Task: estimate the the learned potential PET-MAD, at its own relaxed structure and not DFT's result for tungsten diiodide dioxide (P3).
Answer: volume in a learned potential, at its own relaxed structure 29.59 Å³ per atom, formation energy in a learned potential, at its own relaxed structures -1.274 eV per atom and energy above rivals in a learned potential, at its own relaxed structures 66 meV per atom